NaNbSeS (space group P-6m2)
functional: LDA
remark: doubtful
static dielectric constant ε_0: 13.3

Mg₃Al₂N₄ (magnesium aluminum nitride) (space group C2/c), (010) biaxial strain, ε = -0.75%
functional: PBEsol
static dielectric constant ε_0: 14.8